First-principles data

At the strained cells' levels (r2SCAN, without spin-orbit coupling) level, ScAlCO (space group R-3m) (temperature: 600, bands: hse06, carriers: electrons, doping: 19) shows a conduction-band deformation potential of 2.3 eV.
At the strained cells' levels (r2SCAN, without spin-orbit coupling) level, MgBe2Se3 (space group Cc) shows a conduction-band deformation potential of 1.7 eV.
At the strained cells' levels (r2SCAN, without spin-orbit coupling) level, AuAlTe2 (space group Ibam) (temperature: 600, bands: hse06, carriers: electrons, doping: 19) shows a conduction-band deformation potential of 0.6 eV.